Simulation summary

crystal & symmetry & method & unit-cell volume (12 atoms) [Å³] & volume per atom [Å³] \\
\hline
Li$_{2}$Mg & Cmcm, #63 & PBEsol & 242.9 & 20.24 \\